monoclinic C22H18B2 (P21/c) was studied in r²SCAN+D4 (remark: doubtful), where its effective mass of electrons equals 2.04 m_e.

Within r2SCAN meta-GGA, tetragonal SrCa2BN3 (P4/mmm) is found to have an effective mass of electrons of 0.41 m_e.